Calculated properties

With r2SCAN+rVV10, we obtain for Cs2CdBr4 [P21/c] a nearest neighbours (Cd–Br) of 2.58 Å and a nearest neighbours (Cs–Br) of 3.56 Å.
Calculations on the GaAs0.3125P0.625Sb0.0625/Al0.75Ga0.25P0.5625Sb0.4375 interface, coherently strained to (001)-oriented In0.375Al0.625P with HSE06 with spin–orbit coupling yield an electron barrier from the first layer into the second of -0.224 eV, a hole barrier from the first layer into the second of -0.227 eV, a calculated first layer's gap of 1.68 eV and a calculated second layer's gap of 1.23 eV.